## Ni5CuZn4 in P4/mmm
DFT (r2SCAN) results
worst-axis ρ0λ: 16.7 ×10⁻¹⁶ Ω m²

## Ca2GeSiN4 in I-4, no. 82
optB88-vdW results
enthalpy of formation: -1.28 eV per atom

## Cs2NaCeBr6 in Fm-3m, no. 225
r2SCAN+U results
convex hull distance ΔE_hull: 2 meV per atom
density ρ: 3.92 g/cm³

## CoV2S6 in C2/m, no. 12, temp. 300 K
r2SCAN+rVV10 results
remark: metallic, and in good metals electrons carry most of the heat; the lattice part leaves out scattering by electrons, so may be too high
κph ∥ a: 3.5 W/(m K)
lattice thermal conductivity along the b axis: 28 W/(m K)
c-axis phonon thermal conductivity kph: 16 W/(m K)

## RbNbF5 in C2/c
DFT (r2SCAN) results
convex hull distance ΔE_hull: 61 meV per atom
atomisation energy per atom: 4.91 eV per atom
density ρ: 3.52 g/cm³

## CaMgIn2 in P4/mmm, no. 123
DFT (r2SCAN) results
unscreened Drude ħω_p: 6.79 eV
lowest unscreened intraband plasma energy over electric-field directions: 6.60 eV
lowest bulk plasmon energy: 11.47 eV
−Re(ε)/Im(ε) at a wavelength of 633 nm: 1.3
solar absorptance of an opaque sample: 23 %
luminous transmittance of a 10 nm thick film: 26 %

## Cr2VO6 in Pbcn, no. 60
r2SCAN+U results
Cr 3d projected DOS at the Fermi level (states/eV per Cr atom): 0.14
V 3d projected DOS at the Fermi level (states/eV per V atom): 0.028
O 2p projected DOS at the Fermi level (states/eV per O atom): 0.059

## CsCu3O2 in P-3m1, no. 164, CB electrons
r2SCAN with spin–orbit coupling results
peak thermoelectric power factor per relaxation time at 300 K: 14 ×10¹⁰ W/(m K² s)
peak thermoelectric power factor per relaxation time at 600 K: 38 ×10¹⁰ W/(m K² s)
peak thermoelectric power factor per relaxation time at 900 K: 57 ×10¹⁰ W/(m K² s)

## LaTa5N4 in P63/mmc, no. 194
DFT (r2SCAN) results
enthalpy of formation: -1.06 eV per atom

## A15 V3Au, -0.5% [001] uniaxial strain
AM05 results
density of states N(E) averaged over approximately EF ± 0.2 eV: 1.796 states/eV per atom

## Ni2SbAs3 in Pm, no. 6
DFT (r2SCAN) results
average volume per atom: 17.4 Å^3/atom

## Zn2GeS4 in I-42m, no. 121
DFT (r2SCAN) results
phonon frequency ω of the mode with the highest Raman intensity: 368 cm-1
percentage of the total Raman spectral area in the strongest line: 41
differential Raman cross section per unit volume of the strongest line: 810 ×10⁻⁹ per cm per sr
Raman scattering efficiency integrated over the whole spectrum: 2000 ×10⁻⁹ per cm per sr
average electronic dielectric constant: 5.45

## NiAl2S4 in Imma, no. 74
DFT (r2SCAN) results
EFG Vzz (Ni): 6.52 ×10²¹ V/m²
EFG asymmetry parameter η at the Ni site: 0.29
Ni NQCC (absolute value): 25.6 MHz
highest nuclear quadrupole resonance frequency of nickel: 13.0 MHz

## Y2IrPtIn4 in Amm2
DFT (r2SCAN) results
enthalpy of formation: -0.78 eV per atom

## demicheleite-(Cl) (BiSCl) in Pnma, no. 62
r2SCAN shifted to the HSE06 gap with spin–orbit coupling results
computed E_onset − Eg: 0.38 eV
direct optical absorption onset E_onset at 10 μm⁻¹: 2.91 eV
α_direct at λ = 589 nm: 0.12 per μm
ideal PCE at 0.5 μm absorber thickness (direct transitions only): 14.6 %

## BiMoO4F(20-1) slab in C2/m, no. 12, O-terminated, with Bi beneath, from the bulk band edges
hybrid DFT (HSE06) results
surface electron affinity: 3.08 eV

## erbium monosulfide in contact with AlGaN2(0001)
DFT (r2SCAN) results
interface energy: 0.06 J m-2

## KCdSb in P4/nmm, no. 129, indium incorporated on the cadmium sublattice, at the defect's most favorable μ limit
r2SCAN+rVV10 with HSE06 band edges results
remark: further charges may be stable
E_form at the VBM (q = +1): -0.08 eV
E_form at the VBM (q = 0): 0.29 eV

## Mn(NH3)2Br2 in C2/m
hybrid DFT (HSE06) results
size of the largest magnetic moment inside any manganese atomic sphere: 4.23 μ_B

## V9S8 in P1, no. 1
DFT (r2SCAN) results
antiferromagnetic transition temperature: 807 K
mean-field estimate of the ordering temperature: 1580 K

## Tl3CuO2 in P21/c, no. 14
r2SCAN+U results
computed lowest direct bandgap: 1.41 eV
computed electronic band gap Eg with SOC included: 1.30 eV

## beta-tridymite SiO2 in P63/mmc, no. 194
DFT (r2SCAN) results
computed VBM–CBM gap: 6.06 eV
measured: SiO2 (hexagonal, P3121): band gap = 8.9 eV (direct)

## Cu2HfP2 in P-3m1, no. 164, (0001)-plane biaxial strain: -1%
PET-OMAD-S (machine-learned potential) results
elastic strain energy: 2.291 meV per atom
mean biaxial stress (tension positive): -2.537 GPa

## Sr2NF in Fd-3m, no. 227, temp. 300 K
DFT (r2SCAN) results
κ_lat: 2.1 W/(m K)
isotopically pure lattice thermal conductivity: 2.1 W/(m K)
lattice contribution to the thermal conductivity with 100 nm grains: 1.6 W/(m K)
lattice thermal diffusivity: 1.1 mm²/s
ρc_v: 2.01 MJ/(m³ K)
heat-capacity-weighted anharmonic phonon linewidth as a percentage of frequency: 6.3